r2SCAN+rVV10 gives AgInGeSe4 [No. 82] a highest phonon frequency of 290 cm-1, a highest longitudinal phonon frequency at gamma of 289 cm-1, a mean phonon frequency of 141 cm-1, a Debye temperature of the mean phonon frequency of 270 K, a widest phonon gap of 44 cm-1 and a zero point energy of 26.2 meV/atom.
r2SCAN gives Ca2YMg [No. 99] a log moment slope with log volume of 0.13 and a hydrostatic bulk modulus of 25.8 GPa.
r2SCAN predicts that HfZr2InB [P4/mmm] has a plasma frequency of 3.50 eV, a rms Fermi velocity of 4.24 ×10⁵ m/s, a resistivity times mean free path of 17.3 ×10⁻¹⁶ Ω m², a lowest plasma frequency of 3.46 eV, a highest plasma frequency of 3.57 eV and a resistivity times mean free path along best axis of 15.7 ×10⁻¹⁶ Ω m².
r2SCAN predicts that Ca2Pt7AlSi3 [No. 119] has a nearest neighbours (Pt–Si) of 2.35 Å, a nearest neighbours (Pt–Al) of 2.80 Å, a nearest neighbours (Pt–Pt) of 2.80 Å and a nearest neighbours (Ca–Pt) of 3.07 Å.
r2SCAN predicts that CaCo2Ga [R-3m] (remark: metallic, and in good metals electrons carry most of the heat) has a bulk over shear modulus of 2.28, a longitudinal sound speed of 4.97 km/s, a transverse sound speed of 2.61 km/s, a mean sound speed of 2.92 km/s, a Debye temperature of 327 K and a minimum lattice thermal conductivity of 0.80 W/(m K).
r2SCAN predicts that Hf8Pd3Ag [No. 123] has a states at the Fermi level per eV per atom of its element (Hf 5d) of 0.56, a states at the Fermi level per eV per atom of its element (Pd 4d) of 0.23 and a states at the Fermi level per eV per atom of its element (Ag 4d) of 0.049.
r2SCAN predicts that amorphous Co0.71Mo0.06B0.05P0.18 (remark: a learned potential made the glass) has a density of 8.164 g/cm³, a mean coordination of 11.8, a mean bond length of 2.474 Å and a formation energy of -0.0752 eV/atom.
r2SCAN+rVV10 predicts that Ag2SbBr6 [No. 58] has an electrons per atom (filled shells, Ag 4d) of 9.8, a band centre from the Fermi level (filled shells, Ag 4d) of -2.77 eV, an electrons per atom (filled shells, Sb 5s) of 1.9, a band centre from the Fermi level (filled shells, Sb 5s) of -8.32 eV, an electrons per atom (filled shells, Sb 5p) of 2.2 and an electrons per atom (filled shells, Br 4p) of 5.4.
HSE06 gives K3MgIr2O9 [P63/mmc] a sizes of the largest moments within atomic spheres (Ir) of 0.86 μB and a sizes of the largest moments within atomic spheres (O) of 0.39 μB.
SCAN gives layered perovskite strontium orthotitanate a hole mass (harmonic mean over directions) of 1.497 m_e.
PBE0 gives a substitutional fluorine impurity at the oxygen site neighboring a nitrogen antisite on the oxygen site in sinoite (disilicon dinitride oxide) (remark: F_O–N_O(-2) has rearranged away from the named sites) a transition level above valence band (0/-2) of 4.82 eV.
r2SCAN predicts that YInF6 [Fm-3m] has a gap slope with pressure of 79.6 meV/GPa, a calculated gap slope with log volume of -6.87 eV, a calculated least direct gap slope with log volume of -6.87 eV and a hydrostatic bulk modulus of 86.3 GPa.
r2SCAN predicts that a (0 0 1) slab of Cu3AsSe3S [No. 8] (terminated by half a plane of Cu, with 2 Se beneath) has a work function of 4.84 eV.
HSE06+SOC predicts that holes in RbBF4 (rubidium tetrafluoroborate) [No. 62] (remark: The holes are so heavy that they may hop rather than move in bands, which the calculation assumes) has a Seebeck coefficient at 300 K (doping 1e+18 per cm³) of 891 μV/K, a Seebeck coefficient at 300 K (doping 1e+19 per cm³) of 692 μV/K, a Seebeck coefficient at 300 K (doping 1e+20 per cm³) of 494 μV/K and a Seebeck coefficient at 300 K (doping 1e+21 per cm³) of 296 μV/K.
r2SCAN+rVV10 predicts that monolayer molybdenum disulfide contacted by niobium nitride (100) has a unrelaxed work of separation of 1.26 J/m², a spacing of 2.76 Å, a work function of the contact of 3.22 eV and a change of vacuum level on adding the sheet of 1.26 eV.
r2SCAN predicts that BaBiO3 (barium bismuthate) [No. 146] has an electron mass (in the ab plane) of 3.2 m_e and an electron mass (along c) of 2.3 m_e.